DFT results

Q: What does r2SCAN+U+rVV10 give for Br2ClMnTl [P4/mmm]?
A: The energy above hull (E_hull) is 41 meV/atom, the density ρ is 5.44 g/cm3 and the E_form (SOC) is -1.184 eV per atom.